DFT results

DFT-r2SCAN gives LaMg6Ga2 (#123) a volume-normalised absorption cross-section of a small spherical particle in water over 400–700 nm of 11 μm²/μm³ and a volume-normalised absorption cross-section of a small spherical particle in water over 700–1350 nm of 3.3 μm²/μm³.

AK13 predicts that CrGaB2O6 (#148) (uniaxially strained by +2.25% along [0001], zero transverse strain) has a net magnetization of 0.30 μB per atom.

Boltzmann equation in PET-OMat, on a structure that the potential relaxed and DFT didn't predicts that NiPd4O5 (P42/m) (temperature: 300) (remark: without scattering by spins) has a mean phonon thermal conductivity κph at 300 K from the Peierls-Boltzmann equation with a learned interatomic potential of 41.96 W/m·K, a lattice contribution to the thermal conductivity at 300 K, maximum over all directions (Boltzmann transport, machine-learnt potential) of 46.75 W/m·K, a LTC in the most thermally resistive direction at 300 K from the phonon Boltzmann equation with MLIP force constants of 39.57 W/m·K, an anisotropy factor κ_lat(max)/κ_lat(min) at T = 300 K from the BTE with MLIP force constants of 1.18, a mean lattice contribution to the thermal conductivity at 300 K with all elements monoisotopic (Boltzmann equation, machine-learnt potential) of 45.68 W/m·K and a lattice thermal conductivity along the a axis at 300 K from the Boltzmann transport equation with a machine learning interatomic potential of 39.57 W/m·K.

DFT-r2SCAN gives TiNbB2 (#38) a reflection dip wavelength λ_dip of 470 nm and a reflectivity at the dip of 43 %.

r²SCAN+rVV10 with HSE06 band edges predicts that a film of cubic Bi4Ge3O12(100) on trigonal Li2ZrF6(10-10) has a valence band discontinuity ΔEv (positive if higher in Bi4Ge3O12) of 2.87 eV.

HISS predicts that Pd2CuGa (P4/mmm) has a calculated energy gap of 0.00 eV.

PET-OMat-S (machine-learned potential) gives Sc2SeTe (R3m) a lowest zone-center optical phonon frequency (negative if imaginary) of 115.1 cm^-1.

r²SCAN+rVV10 with HSE06 band edges predicts that a film of cubic TlCl(100) on cubic CsCl(110) has a valence band discontinuity ΔEv (positive if higher in TlCl) of 1.74 eV and a conduction band discontinuity ΔEc (positive if higher in TlCl) of -2.59 eV.

DFT-PBEsol predicts that Ca6Si2SO (#12) (remark: doubtful) has a mean high-frequency relative permittivity of 12.67 and a directionally averaged long-wavelength refractive index of 3.560.

r²SCAN+U, scaled to measurement predicts that Mg2InTaO6 (#146) has a Mn²⁺ emission energy (r2SCAN+U) of 1.83 eV.

DFT-r2SCAN gives ZrTiAl (#63) a maximum sphere-projected spin moment of 0.47 Bohr magnetons.

PBEsol+SOC gives Co4PdPtNi6 (P3m1) (1 + 1 superlattice) a mean density of states in a window of roughly ±0.4 eV centred on EF of 1.286 states/eV per atom, a maximum site-projected spin moment of 1.773 Bohr magnetons and a largest orbital moment magnitude on any atom of 0.086 Bohr magnetons.

DFT-r2SCAN predicts that Sr2MgPt4As3 (#115) has a Sr-4d N(EF) per eV per Sr atom of 0.35, a Pt-5d N(EF) per eV per Pt atom of 0.43, an As-4s N(EF) per eV per As atom of 0.066 and an As-4p N(EF) per eV per As atom of 0.46.

r²SCAN with HSE06 band edges predicts that a nitrogen atom occupying an oxygen lattice site in LaSb3O9 (#63) (at (0, 0.16, 0.62), Wyckoff 8f, defect E_form minimized over allowed chemical potentials) has a formation energy ΔEf with the Fermi level at the center of the bandgap of 3.97 eV.

DFT-r2SCAN gives SmPd2Ga (#62) an atomic volume of 18.7 Å^3/atom.

DFT-HSE06 gives NiSnO3 (Ibca) a calculated energy gap of 2.91 eV.

DFT-r2SCAN predicts that Ti6Ge2Si (#189) has a Si 3p orbital occupancy per atom of 3.2 and a centroid of the occupied Si 3p PDOS (EF = 0) of -3.00 eV.

r²SCAN+rVV10 gives Rb4LiCe3Se8 (#166) a Vzz at the Li nucleus of 0.02 ×10²¹ V/m².

r²SCAN shifted to the HSE06 gap predicts that Hg2Pt3O8 (R-3m) has a calculated absorption onset energy minus bandgap of 0.65 eV, a photon energy hν at the 10 per micron onset of direct absorption of 3.34 eV, an α at 589 nm (direct transitions only) of 0.00 per μm and a photovoltaic efficiency limit of a 0.5 μm film from direct optical transitions of 6.9 %.

r²SCAN with HSE06 band edges gives a lanthanum atom occupying a calcium lattice site in SrCaZnP2 (#36) (optimal growth conditions for forming the defect) a formation energy ΔEf with the Fermi level at the center of the bandgap of 0.20 eV.

DFT-r2SCAN predicts that PdIn2F5 (#123) has an atomic volume of 18.7 Å^3/atom.

DFT-r2SCAN gives In2O3 (Pbcn) (-0.75% uniaxial strain along [010]) a static εr of 13.5.

r²SCAN+rVV10 predicts that FeCrTe4 (#10) has a ρλ along the worst axis of 57.2 ×10⁻¹⁶ Ω m².

DFT-r2SCAN gives the (10-10) surface of Zr2AlC MAX phase (P63/mmc) an E_surf of 1.72 J m-2.

MACE-MPA-0 (machine-learned potential) gives a neutral missing barium atom (next to 2 N and 1 P) in Ba6PN2 (#2) (36-atom simulation cell, with respect to the elemental phases) (remark: doubtful: it relaxed to a cell whose proportions differ from the given one's by over 8%) an energy of formation of 0.96 eV.

DFT-r2SCAN predicts that Ba4CaSn3O12 (Im-3m) has a spectral reflectance R(λ) at 450 nm of 8 %, a spectral reflectance R(λ) at 550 nm of 6 %, a spectral reflectance R(λ) at 633 nm of 5 % and a spectral reflectance R(λ) at 650 nm of 4 %.

DFT-r2SCAN gives the (10-11) surface of Mg2Cu3Si (P63/mmc) (ending in half a plane of MgCu over Si and, on the other side, ending in half a plane of MgCu over Mg) a mean specific surface energy of 1.51 J m-2 and a directionally averaged mean tensile surface stress f of 1.2 N/m.

r²SCAN shifted to the HSE06 gap gives LiBaPuS3 (#63) a refractive index along the a axis at 589 nm of 2.76, a refractive index nb at 589 nm of 2.30 and a nc(589 nm) of 2.40.

DFT-r2SCAN predicts that SrB2TeO6 (#148) has an O 2p orbital occupancy per atom of 5.0 and a mean energy of the filled oxygen 2p states measured from the valence band edge of -3.92 eV.

DFT-HSE06 predicts that SrBeSbH (#156) has a ΔEf of -0.70 eV/atom.

DFT-r2SCAN gives CsK2LiGe2Si2 (#62) a ΔEf of -0.25 eV/atom.

r²SCAN with spin–orbit coupling predicts that BiMg2ScO6 (#146) has a r2SCAN+SOC band gap of 2.60 eV.